We ran GGA-PBEsol on InGa4P5 (space group I-4m2) and found that its unit cell volume is 421.8 Å³, its number of atoms in the cell is 20 and its volume per atom is 21.09 Å³.
We ran r2SCAN+D4 on SeOF2 (space group Pca21, orthorhombic) and found that its unit cell volume is 252.3 Å³ and its number of atoms in the cell is 16.
When AlBNP (space group P-6m2) is calculated with PET-OMat-S+D3(BJ) (machine-learned potential), the unit cell volume is 57.08 Å³, the number of formula units Z is 1 and the volume per atom is 14.27 Å³.
We ran HSE on MgHgZn3S5 (space group R3m, rhombohedral) and found that its unit cell volume (hexagonal axes, 30 atoms) is 649.4 Å³.
When Ba2LaBiO6 (space group P21/c, monoclinic) is calculated with r²SCAN, the unit cell volume is 341.0 Å³ and the number of atoms in the cell is 20.
When Ni6AlSi (space group P4/mmm) is calculated with LDA, the unit cell volume is 82.83 Å³ and the number of formula units Z is 1.
We ran r2SCAN+rVV10 on HfZr7Fe2Ni2As4 (space group Cm, monoclinic) and found that its unit cell volume is 558.7 Å³ and its number of formula units Z is 2.
We ran r2SCAN+rVV10 on Bi6AtO12 (space group R-3, rhombohedral) and found that its unit cell volume (hexagonal axes) is 906.9 Å³ and its number of atoms in the cell is 57.
We ran SevenNet-0 (machine-learned potential) on SrPbF6 (space group R-3, rhombohedral) and found that its unit cell volume (hexagonal axes, Z = 3) is 496.1 Å³.
We ran HSE on La2AlGaO6 (space group P21/c) and found that its unit cell volume (20 atoms) is 225.7 Å³.
When Si2GeP4 (space group P21/m, monoclinic) is calculated with MACE-MPA-0 (machine-learned potential), the unit cell volume (Z = 2) is 306.8 Å³.
When CuAu-type NiPt is calculated with HSE, the unit cell volume is 27.12 Å³ and the number of atoms in the cell is 2.
When CaY2Cu3 (space group P4/mmm, tetragonal) is calculated with r²SCAN, the unit cell volume (Z = 1) is 127.4 Å³.
We ran HSE on LaYNb4Ru6 (space group I4/mmm, tetragonal) and found that its unit cell volume (Z = 2) is 419.8 Å³.
When RbFeHfTe3 (space group P-1, triclinic) is calculated with r2SCAN+rVV10, the unit cell volume (24 atoms) is 746.4 Å³.
We ran GGA-PBEsol on TiNi4Cu3 (space group I4/mmm, tetragonal) and found that its unit cell volume is 179.4 Å³ and its number of atoms in the cell is 16.